Calculations on NaSbP2Se6 (P21/c) with r2SCAN+rVV10 yield a net moment per formula unit of 0.00 μB.

Calculations on NbRh4Ga3 (P21/m) with r²SCAN yield a net moment per formula unit of 0.00 μB.

With r²SCAN, we obtain for Cu2MgSiSe4 (I-42m) a net moment per formula unit of 0.00 μB.

With r²SCAN, we obtain for Li3RhH4 (Cmcm) a net moment per formula unit of 0.00 μB.

Calculations on CdAl3PbAs5 (P1) with r2SCAN+rVV10 yield a net moment per formula unit of 0.00 μB.

With r2SCAN+D4, we obtain for niobium dioxide bromide (P4mm) a net moment per formula unit of 0.00 μB.

Calculations on Cs2MnF5 (P4/mmm) with r²SCAN yield a net moment per formula unit of 0.00 μB.

Calculations on CuAlGeSe4 (I-4) with r²SCAN yield a net moment per formula unit of 0.00 μB.

With PBE, we obtain for BiMn2O5 (Pbam) (remark: in its own antiferromagnetic order) a net moment per formula unit of 0.00 μB.

Calculations on Mo10Re3Al (P4/mmm) with r²SCAN yield a net moment per formula unit of 0.00 μB.

With r²SCAN, we obtain for Ba3HfRe2O9 (P4/mmm) a net moment per formula unit of 5.00 μB.

Calculations on VRh2Sn (I4/mmm) with WC (remark: other calculations of this phase find no net moment) yield a net moment per formula unit of 1.36 μB.

Calculations on MnPtF6 (R-3) with r2SCAN+U yield a net moment per formula unit of 0.00 μB.

With LDA, we obtain for MnFe2Pd4Ni5 (Pmm2) (remark: another spin order may be lower) a net moment per formula unit of 4.95 μB.

With r²SCAN, we obtain for FeZn2F6 (P42/mnm) (remark: another spin order may be lower) a net moment per formula unit of 4.00 μB.

With r²SCAN, we obtain for Lu3Si3C2H (P-62m) a net moment per formula unit of 0.00 μB.

Calculations on MnPdCoNi5 (Pmm2) with LAK (remark: another spin order may be lower) yield a net moment per formula unit of 9.64 μB.

Calculations on YCuSn (F-43m) with PBE yield a net moment per formula unit of 0.00 μB.

Calculations on RuCo (P3m1) with revPBE (remark: another spin order may be lower) yield a net moment per formula unit of 1.17 μB.

With r²SCAN, we obtain for FrWCl7 (P21) a net moment per formula unit of 0.00 μB.

Calculations on LaNi2Al3 (P6/mmm) with r²SCAN yield a net moment per formula unit of 0.00 μB.

With r²SCAN, we obtain for cobalt monoaluminide (R-3m) (remark: another spin order may be lower) a net moment per formula unit of 1.07 μB.

With LDA, we obtain for HfTiCl6 (Fm-3m) (remark: another spin order may be lower) a net moment per formula unit of 1.94 μB.

Calculations on Ti2TaMo2 (I4/mmm) with r²SCAN (remark: the magnetic order is undecided) yield a net moment per formula unit of 0.8 μB.